First-principles data

Au₂PtMg₈ [C2/m, no. 12] | DFT (r2SCAN) | volume of the conventional unit cell: 422.0 Å³ | number of atoms in the cell: 22 | volume per atom: 19.18 Å³
Ga₄Al₂As₃I₃ [Cm, no. 8] | rVV10 | unit cell volume: 703.2 Å³ | number of atoms in the cell: 24
InNa₃P₂ [Ibam, no. 72] | DFT (PBEsol) | unit-cell volume: 585.8 Å³ | number of formula units Z: 4
Mn₇Ti₆H₂ [C2/m, no. 12] | DFT (r2SCAN) | unit cell volume (30 atoms): 394.2 Å³